DFT results

[HSE06+D3] Ag2GeTeSe2 [Cmc21]: highest vibration at Γ, without the longitudinal shift, in HSE06 = 310 cm⁻¹, share of the strongest infrared line in the strength of all, in HSE06 = 24 %, strength of the strongest infrared line in HSE06 = 165 km/mol per formula unit, strength per volume of all the infrared lines in HSE06 = 4.29 km/mol per Å³
[HSE06] KCuZnTe2 [I-4m2]: highest vibration at Γ, without the longitudinal shift, in HSE06 = 184 cm⁻¹, strength of the strongest infrared line in HSE06 = 237 km/mol per formula unit, strength per volume of all the infrared lines in HSE06 = 4.38 km/mol per Å³, share of the strongest infrared line in the strength of all, in HSE06 = 39 %, frequency of the strongest infrared line in HSE06 = 106 cm⁻¹
[HSE06] Ba2CeTcO6 [Fm-3m]: highest vibration at Γ, without the longitudinal shift, in HSE06 = 768 cm⁻¹
[HSE06+D3] Br3Cl [Amm2]: highest vibration at Γ, without the longitudinal shift, in HSE06 = 255 cm⁻¹